[anisotropic Eliashberg theory in r2SCAN] Ru2B3 (space group P63/mmc): anisotropic Eliashberg T_c (r2SCAN, with any spin-orbit correction) = 0.0 K
[anisotropic Eliashberg theory in r2SCAN] hexagonal BaCu (space group P6₃/mmc, no. 194), spin-orbit: if heavy: anisotropic Eliashberg T_c (r2SCAN, with any spin-orbit correction) = 0.0 K